Simulation summary

crystal & symmetry & theory & net spin magnetization [T] \\
\hline
Al1 V7 & R$\bar{3}$m & r2SCAN + SOC & 0.07 \\
Fe2RhSi & P4mm & r2SCAN + SOC & 1.24 \\
Co5 Pd1 & C2/m & r2SCAN + SOC & 1.64 \\
Co3 Ir2 & C2/m & r2SCAN + SOC & 1.31 \\